Calculated properties

r²SCAN predicts that InAuPd3Sr in P-6m2 has a volume of the conventional unit cell of 122.6 Å³ and a number of formula units Z of 1.